Computed values

[MACE-MPA-0 (machine-learned potential)] AlBP2 (R3m): unit cell volume (hexagonal axes) = 192.7 Å³, number of formula units Z = 3
[r²SCAN+rVV10] SrTeSe2 (Pm): unit cell volume = 242.9 Å³, number of formula units Z = 2
[DFT (r2SCAN)] B20 NiSi (P213): volume of the conventional unit cell (8 atoms) = 89.00 Å³
[DFT (PBEsol)] Pd5MoSi4 (P4/mmm): conventional cell volume (10 atoms) = 139.2 Å³
[r²SCAN+rVV10] C13H10CrO5S (P-1): unit cell volume (Z = 2) = 656.4 Å³
[r²SCAN+U] CoMg2Tl3F9 (P-3m1): unit cell volume = 206.5 Å³, number of formula units Z = 1, volume per atom = 13.77 Å³
[DFT (r2SCAN)] TcBa2O4 (I4/mmm): unit cell volume (14 atoms) = 217.3 Å³, volume per atom = 15.52 Å³
[SG4] CoIr2W (Cmcm): cell volume = 213.9 Å³, number of atoms in the cell = 16
[DFT (r2SCAN)] Au2Pd2Co (I4/mmm): unit cell volume = 153.5 Å³, number of formula units Z = 2
[DFT (r2SCAN)] Hf2Sc5Pb2N6 (P63/mmc): unit-cell volume (Z = 2) = 442.8 Å³
[DFT (PBEsol)] Ni6PdGe4 (P3m1): volume of the conventional unit cell (Z = 1) = 140.1 Å³, volume per atom = 12.74 Å³
[Buckingham (force field)] titanium dioxide(B): cell volume V (Z = 8) = 286.5 Å³, volume per atom = 11.94 Å³
[PET-MAD-S 1.6 (machine-learned potential)] Au6SrGe (R-3m): volume of the conventional unit cell (hexagonal axes) = 534.4 Å³, number of formula units Z = 3
[DFT (r2SCAN)] CrB-type YGe: unit-cell volume = 182.1 Å³, number of formula units Z = 4
[DFT (LDA)] Al6CoLa (P4/mmm): volume of the conventional unit cell (8 atoms) = 142.6 Å³, volume per atom = 17.82 Å³
[r²SCAN+rVV10] TiSc2Cs2Se6 (C2/m): conventional cell volume (Z = 2) = 647.0 Å³
[r²SCAN+rVV10] CrAg2Cs2Te4 (C2/m): unit cell volume (18 atoms) = 573.8 Å³, volume per atom = 31.88 Å³
[GFN1-xTB (tight binding)] Al2In3P5 (R-3m) (remark: doubtful: the cell isn't fully relaxed): unit cell volume (hexagonal axes) = 563.7 Å³, number of formula units Z = 3
[PET-OMAD-S (machine-learned potential)] Si4GeCSn2 (Cm): unit-cell volume = 330.1 Å³, number of formula units Z = 2
[r²SCANh] lithium bismuthate (LiBiO3) (Pccn): cell volume = 462.8 Å³, number of formula units Z = 8
[r²SCAN+U] CrFeLiO4 (Pmn21): conventional cell volume (Z = 2) = 136.6 Å³
[hybrid DFT (HSE06)] Ag2PtPdSr2Ge4 (C222): unit cell volume (20 atoms) = 413.4 Å³
[optB88-vdW] AlNaSi (P-6m2): conventional cell volume (3 atoms) = 72.38 Å³
[r²SCAN+rVV10] half-Heusler TiCoSb (F-43m): unit-cell volume (12 atoms) = 198.7 Å³, volume per atom = 16.56 Å³
[DFT (PBEsol)] InGaAlSb2As (C2): cell volume (Z = 4) = 685.2 Å³
[hybrid DFT (HSE06)] CoNiPd2 (P-6m2): volume of the unit cell = 112.1 Å³, number of atoms in the cell = 8
[PET-OMat-S (machine-learned potential)] MnCuLaGe2 (I-4m2): unit-cell volume (10 atoms) = 189.0 Å³
[GFN1-xTB (tight binding)] MoWSe4 (Amm2) (remark: doubtful: it relaxed to a cell whose proportions differ from the given one's by over 8%): unit cell volume (48 atoms) = 922.5 Å³, volume per atom = 19.22 Å³
[PET-OMat-S (machine-learned potential)] GaBNP (Pmn21): conventional cell volume (8 atoms) = 95.24 Å³
[DFT (r2SCAN)] BaCdSe2O6 (R-3): cell volume (hexagonal axes, 30 atoms) = 492.0 Å³, volume per atom = 16.40 Å³
[DFT (r2SCAN)] HgGd2C2 (C2/c): conventional cell volume = 388.0 Å³, number of formula units Z = 4, volume per atom = 19.40 Å³
[DFT (PBEsol)] PbLaFe2O6 (R32): volume of the unit cell (hexagonal axes, 30 atoms) = 333.6 Å³